DFT results

compound	space group	system	theory	formation energy of a pair of neighbouring anti-site defects [eV]
Ca2 O16 Zr7	R-3	Ca–Zr antisite pair, charge: 0	r2SCAN	1.45